Calculated properties

With r2SCAN meta-GGA, we obtain for strontium fluoroberyllate (SrBeF4) (space group Pna2_1, orthorhombic) a unit-cell volume of 291.6 Å³ and a number of formula units Z of 4.

With GGA-PBE, we obtain for IrNiCu (space group P3m1, trigonal) a unit-cell volume (3 atoms) of 38.28 Å³.

Calculations on PbTe2 (space group I4/mcm) with r2SCAN+rVV10 yield a unit-cell volume of 396.4 Å³ and a number of formula units Z of 4.

With DFT-LDA, we obtain for BaMgO2 (space group P4/mmm, tetragonal) a unit-cell volume (Z = 1) of 64.78 Å³.

With r2SCAN+SOC, we obtain for CaPdF6 (space group Fm-3m, cubic) a unit-cell volume (32 atoms) of 568.5 Å³.

With optB88-vdW, we obtain for VMnCd (space group I4mm) a unit-cell volume of 89.16 Å³, a number of atoms in the cell of 6 and a volume per atom of 14.86 Å³.

Calculations on CaSn2 (space group R-3m, rhombohedral) with GGA-PBEsol yield a unit-cell volume (hexagonal axes, Z = 3) of 274.2 Å³ and a volume per atom of 30.46 Å³.

With PET-OMat-S (machine-learned potential), we obtain for La2MgCd (space group P4/mmm, tetragonal) a unit-cell volume of 123.3 Å³ and a number of formula units Z of 1.

Calculations on Cs3Na3CdBr8 (space group R-3m, rhombohedral) with r2SCAN+rVV10 yield a unit-cell volume (hexagonal axes, Z = 3) of 1600 Å³.

Calculations on SrPtBe (space group P63/mmc) with r2SCAN meta-GGA yield a unit-cell volume of 125.9 Å³ and a number of atoms in the cell of 6.

Calculations on Zr4Ag3Pd5Sn4 (space group P-43m, cubic) with r2SCAN meta-GGA yield a unit-cell volume of 295.6 Å³, a number of atoms in the cell of 16 and a volume per atom of 18.47 Å³.

Calculations on BaCu2TiS4 (space group P222_1, orthorhombic) with r2SCAN+rVV10 yield a unit-cell volume (16 atoms) of 374.9 Å³.

Calculations on TaPbS2 (space group P6_3/mmc, hexagonal) with PET-OMat-S (machine-learned potential) yield a unit-cell volume of 178.2 Å³ and a number of atoms in the cell of 8.

Calculations on Pd8GeSe15O40 (space group P1, triclinic) with HSE06+D3 yield a unit-cell volume (Z = 1) of 909.4 Å³.

Calculations on Cu5Zn2Ga (space group I4/mmm) with GGA-PBEsol yield a unit-cell volume of 195.3 Å³ and a number of atoms in the cell of 16.

With HSE06 hybrid DFT, we obtain for Ga3Al2Bi4Sb (space group P1, triclinic) a unit-cell volume of 314.4 Å³ and a number of atoms in the cell of 10.

Calculations on Li2PtSi (space group F-43m) with r2SCAN meta-GGA yield a unit-cell volume (Z = 4) of 202.2 Å³.

With PET-MAD-S 1.6 (machine-learned potential), we obtain for In2At3 (space group I4_1/amd, tetragonal) a unit-cell volume (20 atoms) of 835.2 Å³.

With r2SCAN meta-GGA, we obtain for ordered GdMg1.5Cd0.5 (space group P6_3/mmc, hexagonal) a unit-cell volume (12 atoms) of 306.8 Å³ and a volume per atom of 25.57 Å³.

Calculations on NbNiSi2 (space group Pmm2) with PET-OMat-S (machine-learned potential) yield a unit-cell volume of 225.5 Å³ and a number of atoms in the cell of 16.

Calculations on Ag8Si (space group C2/m, monoclinic) with GGA-PBEsol yield a unit-cell volume (Z = 2) of 294.9 Å³ and a volume per atom of 16.38 Å³.

Calculations on PmTaBr8 (space group P-1, triclinic) with r2SCAN+rVV10 yield a unit-cell volume (Z = 4) of 1504 Å³.

Calculations on MnFePtNi5 (space group Amm2) with MACE-MPA-0 (machine-learned potential) yield a unit-cell volume (Z = 2) of 191.8 Å³ and a volume per atom of 11.99 Å³.

With r2SCAN meta-GGA, we obtain for cuprous aluminum tetrachloride (CuAlCl4) (space group I-4, tetragonal) a unit-cell volume of 298.5 Å³, a number of atoms in the cell of 12 and a volume per atom of 24.87 Å³.

With r2SCAN meta-GGA, we obtain for Sn2Cd3SSe4 (space group R3m) a unit-cell volume (hexagonal axes) of 724.5 Å³ and a number of atoms in the cell of 30.

With GGA-PBE, we obtain for ZrNb5C6 (space group C2/m, monoclinic) a unit-cell volume of 276.5 Å³, a number of formula units Z of 2 and a volume per atom of 11.52 Å³.

With PET-OMat-S (machine-learned potential), we obtain for Ta2NbSiC4 (space group P3m1, trigonal) a unit-cell volume (8 atoms) of 107.1 Å³.

With MEAM (force field), we obtain for VNi7 (space group P-6m2, hexagonal) a unit-cell volume of 92.46 Å³ and a number of formula units Z of 1.

Calculations on Ge5C (space group I-4m2, tetragonal) with PET-OMAD-S (machine-learned potential) yield a unit-cell volume of 224.3 Å³, a number of atoms in the cell of 12 and a volume per atom of 18.69 Å³.

Calculations on HfTi3 (space group P4/mmm, tetragonal) with optB88-vdW yield a unit-cell volume of 73.73 Å³ and a number of formula units Z of 1.

Calculations on MAX-phase Ti2CGe with r2SCAN meta-GGA yield a unit-cell volume of 106.4 Å³ and a number of formula units Z of 2.

Calculations on NaMn2InSe4 (space group I-42m, tetragonal) with PBE+U yield a unit-cell volume of 465.8 Å³ and a number of atoms in the cell of 16.